When ScIn3S6 (R3) is calculated with r2SCAN meta-GGA, the elastic stiffness constant C11 is 132 GPa, the elastic stiffness constant C12 is 71.8 GPa, the elastic stiffness constant C13 is 58.3 GPa, the elastic stiffness constant C33 is 123 GPa, the elastic stiffness constant C44 is 26.9 GPa and the elastic stiffness constant C14 is 1.2 GPa.

When Ni2 Ta1 Zn1 (Fm-3m) is calculated with r2SCAN meta-GGA, the elastic stiffness constant C11 is 246 GPa, the elastic stiffness constant C12 is 190 GPa and the elastic stiffness constant C44 is 91.5 GPa.

When C6 Nb1 Zr5 (C2/m) is calculated with r2SCAN meta-GGA, the elastic stiffness constant C44 is 191 GPa, the elastic stiffness constant C55 is 190 GPa, the elastic stiffness constant C66 is 183 GPa, the elastic stiffness constant C15 is -9.2 GPa, the elastic stiffness constant C25 is 9.6 GPa and the elastic stiffness constant C35 is -0.1 GPa.

We ran r2SCAN meta-GGA on Ba2 Si2 Zn1 (C2/m) and found that its elastic stiffness constant C46 is -3.1 GPa.

When Ga3 Rh1 Y2 (Cm) is calculated with r2SCAN meta-GGA, the elastic stiffness constant C44 is 51.8 GPa, the elastic stiffness constant C55 is 38.8 GPa, the elastic stiffness constant C66 is 56.7 GPa, the elastic stiffness constant C15 is -1.2 GPa, the elastic stiffness constant C25 is 12.5 GPa and the elastic stiffness constant C35 is 7.5 GPa.

When B3 Cu2 Ir4 (Amm2) is calculated with r2SCAN meta-GGA, the elastic stiffness constant C11 is 534 GPa, the elastic stiffness constant C12 is 171 GPa, the elastic stiffness constant C13 is 186 GPa, the elastic stiffness constant C22 is 479 GPa, the elastic stiffness constant C23 is 197 GPa and the elastic stiffness constant C33 is 325 GPa.

When Ni3Ir7 (C2/m) is calculated with r2SCAN meta-GGA, the elastic stiffness constant C46 is 2.7 GPa.

When CuMn2InSe4 (I-42m) is calculated with r2SCAN+rVV10, the elastic stiffness constant C11 is 72.6 GPa, the elastic stiffness constant C12 is 51.2 GPa, the elastic stiffness constant C13 is 52.0 GPa, the elastic stiffness constant C33 is 75.0 GPa, the elastic stiffness constant C44 is 24.8 GPa and the elastic stiffness constant C66 is 25.4 GPa.

We ran r2SCAN+rVV10 on Cs2CoS2 (Ibam) and found that its elastic stiffness constant C44 is 0.9 GPa, its elastic stiffness constant C55 is 16.4 GPa and its elastic stiffness constant C66 is 2.4 GPa.

We ran r2SCAN meta-GGA on La2Pd4AgGa3 (P-4m2) and found that its elastic stiffness constant C11 is 118 GPa, its elastic stiffness constant C12 is 80.7 GPa, its elastic stiffness constant C13 is 107 GPa, its elastic stiffness constant C33 is 118 GPa, its elastic stiffness constant C44 is 28.9 GPa and its elastic stiffness constant C66 is 8.9 GPa.

When In2Te3 (indium(III) telluride) (Cc) is calculated with r2SCAN+rVV10 and r2SCAN, the elastic stiffness constant C46 is 0.0 GPa.

We ran r2SCAN+rVV10 on As2 Ba2 Mg1 (Cmc2_1) and found that its elastic stiffness constant C11 is 79.4 GPa, its elastic stiffness constant C12 is 22.2 GPa, its elastic stiffness constant C13 is 25.3 GPa, its elastic stiffness constant C22 is 60.0 GPa, its elastic stiffness constant C23 is 29.1 GPa and its elastic stiffness constant C33 is 57.4 GPa.

When Pd8 Sb2 Zn1 (Immm) is calculated with r2SCAN meta-GGA, the elastic stiffness constant C11 is 209 GPa, the elastic stiffness constant C12 is 126 GPa, the elastic stiffness constant C13 is 143 GPa, the elastic stiffness constant C22 is 196 GPa, the elastic stiffness constant C23 is 125 GPa and the elastic stiffness constant C33 is 179 GPa.

When C18H32CuN2O8P2 (P-1) is calculated with r2SCAN+rVV10, the elastic stiffness constant C11 is 31.7 GPa, the elastic stiffness constant C12 is 15.0 GPa, the elastic stiffness constant C13 is 27.6 GPa, the elastic stiffness constant C22 is 35.2 GPa, the elastic stiffness constant C23 is 10.4 GPa and the elastic stiffness constant C33 is 64.6 GPa.

When NaBa3Nd3Si6O20 (Ama2) is calculated with r2SCAN meta-GGA, the elastic stiffness constant C44 is 43.2 GPa, the elastic stiffness constant C55 is 42.7 GPa and the elastic stiffness constant C66 is 42.1 GPa.

We ran r2SCAN meta-GGA on ordered Hf0.5Ti0.5PdCuIn (P-4m2) and found that its elastic stiffness constant C11 is 231 GPa, its elastic stiffness constant C12 is 73.3 GPa, its elastic stiffness constant C13 is 137 GPa, its elastic stiffness constant C33 is 165 GPa, its elastic stiffness constant C44 is 77.3 GPa and its elastic stiffness constant C66 is 15.6 GPa.

We ran r2SCAN+U on Fe5Si3O12 (Cc) and found that its elastic stiffness constant C46 is -0.3 GPa.

We ran r2SCAN meta-GGA on Cu3 Hf2 Pd3 (R32) and found that its elastic stiffness constant C11 is 221 GPa, its elastic stiffness constant C12 is 152 GPa, its elastic stiffness constant C13 is 144 GPa, its elastic stiffness constant C33 is 206 GPa, its elastic stiffness constant C44 is 66.2 GPa and its elastic stiffness constant C14 is 40.7 GPa.

We ran r2SCAN meta-GGA on Al1 Co2 Sc1 Zr1 (Imm2) and found that its elastic stiffness constant C44 is 34.8 GPa, its elastic stiffness constant C55 is 62.1 GPa and its elastic stiffness constant C66 is 56.2 GPa.

When MgTa2S4 (Imm2) is calculated with r2SCAN meta-GGA, the elastic stiffness constant C11 is 216 GPa, the elastic stiffness constant C12 is 42.4 GPa, the elastic stiffness constant C13 is 53.7 GPa, the elastic stiffness constant C22 is 183 GPa, the elastic stiffness constant C23 is 43.8 GPa and the elastic stiffness constant C33 is 214 GPa.

We ran r2SCAN meta-GGA on Bi1 Ga2 O8 Sb1 (Cmmm) and found that its elastic stiffness constant C44 is 112 GPa, its elastic stiffness constant C55 is 78.4 GPa and its elastic stiffness constant C66 is 46.1 GPa.

We ran r2SCAN meta-GGA on Ho1 Na1 S2 (R-3m) and found that its elastic stiffness constant C11 is 119 GPa, its elastic stiffness constant C12 is 29.6 GPa, its elastic stiffness constant C13 is 24.9 GPa, its elastic stiffness constant C33 is 73.7 GPa, its elastic stiffness constant C44 is 28.5 GPa and its elastic stiffness constant C14 is 4.9 GPa.

When Fe1 Pt3 (I4/mmm) is calculated with r2SCAN meta-GGA, the elastic stiffness constant C11 is 306 GPa, the elastic stiffness constant C12 is 220 GPa, the elastic stiffness constant C13 is 200 GPa, the elastic stiffness constant C33 is 332 GPa, the elastic stiffness constant C44 is 103 GPa and the elastic stiffness constant C66 is 119 GPa.

When Al2 Mg3 Sr1 (C2/m) is calculated with r2SCAN meta-GGA, the elastic stiffness constant C11 is 56.2 GPa, the elastic stiffness constant C12 is 30.7 GPa, the elastic stiffness constant C13 is 27.8 GPa, the elastic stiffness constant C22 is 70.1 GPa, the elastic stiffness constant C23 is 21.5 GPa and the elastic stiffness constant C33 is 64.2 GPa.